Q: What does r2SCAN+U shifted to the HSE06 gap give for TiFeBi2O6 in No. 1?
A: The calculated E<sub>onset</sub> − E<sub>g</sub> is 0.28 eV, the direct optical absorption onset E<sub>onset</sub> at 10 μm⁻¹ is 3.65 eV, the 589 nm absorption coefficient due to k-conserving transitions is 0.00 per μm and the ideal solar cell efficiency η (thickness L = 0.5 μm, direct absorption) is 10.2 %.

Q: What does r2SCAN shifted to the HSE06 gap + spin-orbit coupling give for tetragonal PbSr<sub>4</sub>Te<sub>5</sub> in I4/mmm?
A: The calculated E<sub>onset</sub> − E<sub>g</sub> is 0.00 eV, the direct optical absorption onset E<sub>onset</sub> at 10 μm⁻¹ is 1.75 eV, the 589 nm absorption coefficient due to k-conserving transitions is 39 per μm and the ideal solar cell efficiency η (thickness L = 0.5 μm, direct absorption) is 33.2 %.

Task: estimate the r2SCAN+U shifted to the HSE06 gap result for triclinic WSr<sub>2</sub>K<sub>3</sub>O<sub>6</sub> in P-1.
Answer: calculated E<sub>onset</sub> − E<sub>g</sub> 0.26 eV, direct optical absorption onset E<sub>onset</sub> at 10 μm⁻¹ 4.37 eV, 589 nm absorption coefficient due to k-conserving transitions 1.2 per μm and ideal solar cell efficiency η (thickness L = 0.5 μm, direct absorption) 12.7 %

Q: What does r2SCAN+rVV10 shifted to the HSE06 gap give for Sr3TeS2 in P-3m1?
A: The calculated E<sub>onset</sub> − E<sub>g</sub> is 0.66 eV, the direct optical absorption onset E<sub>onset</sub> at 10 μm⁻¹ is 3.66 eV, the 589 nm absorption coefficient due to k-conserving transitions is 0.00 per μm and the ideal solar cell efficiency η (thickness L = 0.5 μm, direct absorption) is 3.5 %.

Task: estimate the r2SCAN shifted to the HSE06 gap result for KZnPuO5 in C2/c.
Answer: calculated E<sub>onset</sub> − E<sub>g</sub> 0.16 eV, direct optical absorption onset E<sub>onset</sub> at 10 μm⁻¹ 3.10 eV, 589 nm absorption coefficient due to k-conserving transitions 0.00 per μm and ideal solar cell efficiency η (thickness L = 0.5 μm, direct absorption) 5.6 %

Task: estimate the r2SCAN+rVV10 shifted to the HSE06 gap result for monoclinic AcSmRb<sub>2</sub>Te<sub>4</sub> in P2/m (remark: 4f levels left out).
Answer: calculated E<sub>onset</sub> − E<sub>g</sub> 0.48 eV, direct optical absorption onset E<sub>onset</sub> at 10 μm⁻¹ 2.88 eV, 589 nm absorption coefficient due to k-conserving transitions 0.00 per μm and ideal solar cell efficiency η (thickness L = 0.5 μm, direct absorption) 8.4 %

Task: estimate the r2SCAN shifted to the HSE06 gap result for tetragonal OsRhMgO<sub>6</sub> in P4<sub>2</sub>nm.
Answer: calculated E<sub>onset</sub> − E<sub>g</sub> 0.01 eV, direct optical absorption onset E<sub>onset</sub> at 10 μm⁻¹ 0.88 eV, 589 nm absorption coefficient due to k-conserving transitions 61 per μm and ideal solar cell efficiency η (thickness L = 0.5 μm, direct absorption) 25.5 %

Q: What does r2SCAN shifted to the HSE06 gap give for tetragonal Zn<sub>2</sub>GeSe<sub>4</sub> in I-4?
A: The calculated E<sub>onset</sub> − E<sub>g</sub> is 0.06 eV, the direct optical absorption onset E<sub>onset</sub> at 10 μm⁻¹ is 2.82 eV, the 589 nm absorption coefficient due to k-conserving transitions is 1.2 per μm and the ideal solar cell efficiency η (thickness L = 0.5 μm, direct absorption) is 20.1 %.

Task: estimate the r2SCAN+rVV10 shifted to the HSE06 gap result for Tl2BaS2 in R-3m.
Answer: calculated E<sub>onset</sub> − E<sub>g</sub> 0.38 eV, direct optical absorption onset E<sub>onset</sub> at 10 μm⁻¹ 3.28 eV, 589 nm absorption coefficient due to k-conserving transitions 0.00 per μm and ideal solar cell efficiency η (thickness L = 0.5 μm, direct absorption) 11.0 %

Q: What does r2SCAN+rVV10 shifted to the HSE06 gap give for monoclinic AuHgKS<sub>2</sub> in P2/c?
A: The calculated E<sub>onset</sub> − E<sub>g</sub> is 0.50 eV, the direct optical absorption onset E<sub>onset</sub> at 10 μm⁻¹ is 3.15 eV, the 589 nm absorption coefficient due to k-conserving transitions is 0.00 per μm and the ideal solar cell efficiency η (thickness L = 0.5 μm, direct absorption) is 4.3 %.

Q: What does r2SCAN+rVV10 shifted to the HSE06 gap give for rhombohedral ordered CdSe<sub>0.2</sub>S<sub>0.8</sub> in R3m?
A: The calculated E<sub>onset</sub> − E<sub>g</sub> is 0.09 eV, the direct optical absorption onset E<sub>onset</sub> at 10 μm⁻¹ is 3.26 eV, the 589 nm absorption coefficient due to k-conserving transitions is 2.7 per μm and the ideal solar cell efficiency η (thickness L = 0.5 μm, direct absorption) is 24.8 %.

Q: What does r2SCAN shifted to the HSE06 gap give for URuS3 in Pnma?
A: The calculated E<sub>onset</sub> − E<sub>g</sub> is 0.05 eV, the direct optical absorption onset E<sub>onset</sub> at 10 μm⁻¹ is 1.85 eV, the 589 nm absorption coefficient due to k-conserving transitions is 35 per μm and the ideal solar cell efficiency η (thickness L = 0.5 μm, direct absorption) is 28.8 %.

Task: estimate the r2SCAN+rVV10 shifted to the HSE06 gap result for Cs2RbTlBi2 in Ibam.
Answer: calculated E<sub>onset</sub> − E<sub>g</sub> 0.16 eV, direct optical absorption onset E<sub>onset</sub> at 10 μm⁻¹ 1.18 eV, 589 nm absorption coefficient due to k-conserving transitions 20 per μm and ideal solar cell efficiency η (thickness L = 0.5 μm, direct absorption) 16.7 %

Task: estimate the r2SCAN shifted to the HSE06 gap result for monoclinic Rh<sub>4</sub>La<sub>4</sub>O<sub>11</sub> in Pm.
Answer: calculated E<sub>onset</sub> − E<sub>g</sub> 0.04 eV, direct optical absorption onset E<sub>onset</sub> at 10 μm⁻¹ 0.53 eV, 589 nm absorption coefficient due to k-conserving transitions 36 per μm and ideal solar cell efficiency η (thickness L = 0.5 μm, direct absorption) 13.6 %

Task: estimate the r2SCAN shifted to the HSE06 gap result for LiAgPdF5 in C2/c.
Answer: calculated E<sub>onset</sub> − E<sub>g</sub> 0.05 eV, direct optical absorption onset E<sub>onset</sub> at 10 μm⁻¹ 3.00 eV, 589 nm absorption coefficient due to k-conserving transitions 0.00 per μm and ideal solar cell efficiency η (thickness L = 0.5 μm, direct absorption) 8.7 %

Q: What does r2SCAN+rVV10 shifted to the HSE06 gap give for tetragonal Ba<sub>5</sub>Sb<sub>3</sub>F in I4/mcm?
A: The calculated E<sub>onset</sub> − E<sub>g</sub> is 0.18 eV, the direct optical absorption onset E<sub>onset</sub> at 10 μm⁻¹ is 1.74 eV, the 589 nm absorption coefficient due to k-conserving transitions is 20 per μm and the ideal solar cell efficiency η (thickness L = 0.5 μm, direct absorption) is 26.9 %.

Q: What does r2SCAN+rVV10 shifted to the HSE06 gap give for monoclinic DyPm<sub>2</sub>K<sub>3</sub>Te<sub>6</sub> in C2/m (remark: 4f levels left out)?
A: The calculated E<sub>onset</sub> − E<sub>g</sub> is 0.87 eV, the direct optical absorption onset E<sub>onset</sub> at 10 μm⁻¹ is 2.84 eV, the 589 nm absorption coefficient due to k-conserving transitions is 0.00 per μm and the ideal solar cell efficiency η (thickness L = 0.5 μm, direct absorption) is 5.3 %.

Task: estimate the r2SCAN shifted to the HSE06 gap result for Mg3PN in P4/mbm.
Answer: calculated E<sub>onset</sub> − E<sub>g</sub> 0.11 eV, direct optical absorption onset E<sub>onset</sub> at 10 μm⁻¹ 3.17 eV, 589 nm absorption coefficient due to k-conserving transitions 0.00 per μm and ideal solar cell efficiency η (thickness L = 0.5 μm, direct absorption) 14.0 %

Task: estimate the r2SCAN+U shifted to the HSE06 gap result for orthorhombic Ce<sub>3</sub>CmV<sub>4</sub>O<sub>16</sub> in C222.
Answer: calculated E<sub>onset</sub> − E<sub>g</sub> 0.00 eV, direct optical absorption onset E<sub>onset</sub> at 10 μm⁻¹ 5.31 eV, 589 nm absorption coefficient due to k-conserving transitions 3.3 per μm and ideal solar cell efficiency η (thickness L = 0.5 μm, direct absorption) 21.3 %

Task: estimate the r2SCAN+rVV10 shifted to the HSE06 gap result for triclinic C<sub>14</sub>H<sub>18</sub>Ag<sub>2</sub>I<sub>4</sub>N<sub>2</sub> in P-1.
Answer: calculated E<sub>onset</sub> − E<sub>g</sub> 0.21 eV, 589 nm absorption coefficient due to k-conserving transitions 0.00 per μm and ideal solar cell efficiency η (thickness L = 0.5 μm, direct absorption) 7.4 %

Task: estimate the r2SCAN+U shifted to the HSE06 gap result for rhombohedral Ag<sub>2</sub>MnB<sub>2</sub>O<sub>6</sub> in R-3.
Answer: calculated E<sub>onset</sub> − E<sub>g</sub> 0.00 eV, direct optical absorption onset E<sub>onset</sub> at 10 μm⁻¹ 2.78 eV, 589 nm absorption coefficient due to k-conserving transitions 0.00 per μm and ideal solar cell efficiency η (thickness L = 0.5 μm, direct absorption) 8.8 %

Q: What does r2SCAN+rVV10 shifted to the HSE06 gap give for tetragonal EuCs<sub>2</sub>H<sub>4</sub> in I4/mmm?
A: The calculated E<sub>onset</sub> − E<sub>g</sub> is 0.00 eV, the direct optical absorption onset E<sub>onset</sub> at 10 μm⁻¹ is 2.15 eV, the 589 nm absorption coefficient due to k-conserving transitions is 8.8 per μm and the ideal solar cell efficiency η (thickness L = 0.5 μm, direct absorption) is 21.5 %.

Q: What does r2SCAN+rVV10 shifted to the HSE06 gap give for monoclinic TcAuBr<sub>6</sub> in C2/m?
A: The calculated E<sub>onset</sub> − E<sub>g</sub> is 0.07 eV, the direct optical absorption onset E<sub>onset</sub> at 10 μm⁻¹ is 1.35 eV, the 589 nm absorption coefficient due to k-conserving transitions is 7.8 per μm and the ideal solar cell efficiency η (thickness L = 0.5 μm, direct absorption) is 30.9 %.

Q: What does r2SCAN shifted to the HSE06 gap give for monoclinic GaCuBa<sub>2</sub>S<sub>4</sub> in P2<sub>1</sub>/m?
A: The calculated E<sub>onset</sub> − E<sub>g</sub> is 0.43 eV, the direct optical absorption onset E<sub>onset</sub> at 10 μm⁻¹ is 3.23 eV, the 589 nm absorption coefficient due to k-conserving transitions is 0.00 per μm and the ideal solar cell efficiency η (thickness L = 0.5 μm, direct absorption) is 5.8 %.

Task: estimate the r2SCAN shifted to the HSE06 gap result for Ag2BiAsS4 in Imma.
Answer: calculated E<sub>onset</sub> − E<sub>g</sub> 1.05 eV, direct optical absorption onset E<sub>onset</sub> at 10 μm⁻¹ 1.83 eV, 589 nm absorption coefficient due to k-conserving transitions 23 per μm and ideal solar cell efficiency η (thickness L = 0.5 μm, direct absorption) 7.2 %

Q: What does r2SCAN shifted to the HSE06 gap give for triclinic RuPuF<sub>6</sub> in P-1?
A: The calculated E<sub>onset</sub> − E<sub>g</sub> is 0.04 eV, the direct optical absorption onset E<sub>onset</sub> at 10 μm⁻¹ is 2.52 eV, the 589 nm absorption coefficient due to k-conserving transitions is 0.00 per μm and the ideal solar cell efficiency η (thickness L = 0.5 μm, direct absorption) is 10.7 %.

Q: What does r2SCAN+rVV10 shifted to the HSE06 gap give for orthorhombic AgHg<sub>2</sub>O<sub>5</sub>N in Pnma?
A: The calculated E<sub>onset</sub> − E<sub>g</sub> is 0.28 eV, the direct optical absorption onset E<sub>onset</sub> at 10 μm⁻¹ is 3.57 eV, the 589 nm absorption coefficient due to k-conserving transitions is 0.71 per μm and the ideal solar cell efficiency η (thickness L = 0.5 μm, direct absorption) is 15.9 %.

Task: estimate the r2SCAN shifted to the HSE06 gap result for tetragonal CuFr<sub>2</sub>F<sub>6</sub> in I4/mmm.
Answer: calculated E<sub>onset</sub> − E<sub>g</sub> 0.08 eV, direct optical absorption onset E<sub>onset</sub> at 10 μm⁻¹ 3.65 eV, 589 nm absorption coefficient due to k-conserving transitions 1.1 per μm and ideal solar cell efficiency η (thickness L = 0.5 μm, direct absorption) 7.2 %

Task: estimate the r2SCAN+U shifted to the HSE06 gap result for rhombohedral V<sub>2</sub>CaO<sub>4</sub> in R3m.
Answer: calculated E<sub>onset</sub> − E<sub>g</sub> 0.15 eV, direct optical absorption onset E<sub>onset</sub> at 10 μm⁻¹ 3.42 eV, 589 nm absorption coefficient due to k-conserving transitions 0.00 per μm and ideal solar cell efficiency η (thickness L = 0.5 μm, direct absorption) 6.9 %

Q: What does r2SCAN+U shifted to the HSE06 gap give for Cs2NiCo3F12 in C2/m?
A: The calculated E<sub>onset</sub> − E<sub>g</sub> is 0.78 eV, the direct optical absorption onset E<sub>onset</sub> at 10 μm⁻¹ is 3.10 eV, the 589 nm absorption coefficient due to k-conserving transitions is 0.00 per μm and the ideal solar cell efficiency η (thickness L = 0.5 μm, direct absorption) is 10.3 %.

Task: estimate the r2SCAN+rVV10 shifted to the HSE06 gap result for PbBr3 in C2/m.
Answer: calculated E<sub>onset</sub> − E<sub>g</sub> 0.09 eV, direct optical absorption onset E<sub>onset</sub> at 10 μm⁻¹ 2.73 eV, 589 nm absorption coefficient due to k-conserving transitions 0.00 per μm and ideal solar cell efficiency η (thickness L = 0.5 μm, direct absorption) 8.9 %

Q: What does r2SCAN+U shifted to the HSE06 gap give for Tl2CaFeF6 in I4/mmm?
A: The calculated E<sub>onset</sub> − E<sub>g</sub> is 2.68 eV, the direct optical absorption onset E<sub>onset</sub> at 10 μm⁻¹ is 5.44 eV, the 589 nm absorption coefficient due to k-conserving transitions is 0.00 per μm and the ideal solar cell efficiency η (thickness L = 0.5 μm, direct absorption) is 0.3 %.